crystal	space group	method	remark	result
ZrCl4	P2/c	PBE+D3(BJ)	-	unit cell volume (10 atoms) 275.5 Å³
Li2InSn	F-43m	GGA-PBE	-	unit cell volume 357.4 Å³; number of atoms in the cell 16; volume per atom 22.34 Å³
AgCrP2Se6	C2	r2SCAN+rVV10	-	unit cell volume (20 atoms) 465.8 Å³
Cd2MgS2Se	P3m1	GGA-PBE	-	unit cell volume 157.3 Å³; number of atoms in the cell 6
UIrSi2	Immm	PET-OMat-S (machine-learned potential)	-	unit cell volume 565.6 Å³; number of formula units Z 8; volume per atom 17.68 Å³
In2Ga3NSb4	R3m	r²SCAN	-	unit cell volume (hexagonal axes, Z = 3) 837.2 Å³
SrIr2As2	I4/mmm	r²SCAN	-	unit cell volume 201.6 Å³; number of formula units Z 2
MgBr2	R-3m	r2SCAN+rVV10	-	unit cell volume (hexagonal axes) 238.0 Å³; number of formula units Z 3
WZn7	Fm-3m	PET-OMAD-S (machine-learned potential)	-	unit cell volume 449.7 Å³; number of atoms in the cell 32
InZn5	P4/mmm	r²SCAN	-	unit cell volume (Z = 1) 97.99 Å³
Ti6Ni7	R-3m	MEAM (force field)	-	unit cell volume (hexagonal axes, Z = 3) 529.3 Å³
Tb10CoCd3	P63/mmc	GGA-PBE	-	unit cell volume (28 atoms) 786.8 Å³
SnGeSi4	P3m1	r²SCAN	-	unit cell volume 136.8 Å³; number of formula units Z 1
CoCuAl	P3m1	EAM (force field)	doubtful: it relaxed to a cell whose proportions differ from the given one's by over 8%	unit cell volume (3 atoms) 39.30 Å³; volume per atom 13.10 Å³
TmHg	Pm-3m	GGA-PBE	-	unit cell volume (2 atoms) 49.60 Å³
BaSnSeTe	Pmm2	GGA-PBEsol	-	unit cell volume (Z = 1) 144.1 Å³; volume per atom 36.02 Å³
TiSb	F-43m	GGA-PBE	-	unit cell volume (Z = 4) 245.0 Å³; volume per atom 30.63 Å³
monoclinic ErO(OH)	-	r²SCAN	-	unit cell volume (Z = 2) 84.64 Å³
HfTiSnSe6	Cm	r2SCAN+D3(BJ)	-	unit cell volume 445.1 Å³; number of formula units Z 2; volume per atom 24.73 Å³
B4PN3	P-43m	PET-OMat-S (machine-learned potential)	-	unit cell volume (8 atoms) 59.03 Å³
Si4C3	R-3m	GGA-PBEsol	-	unit cell volume (hexagonal axes) 228.8 Å³; number of atoms in the cell 21; volume per atom 10.90 Å³
NbPtSe2Te2	P2/m	PBE+D3(BJ)	-	unit cell volume 143.7 Å³; number of formula units Z 1; volume per atom 23.94 Å³
Cd2HgZnS4	Pmm2	WC	-	unit cell volume 189.2 Å³; number of atoms in the cell 8; volume per atom 23.65 Å³
Ca2YC6	C2/m	r²SCAN	-	unit cell volume 539.3 Å³; number of atoms in the cell 36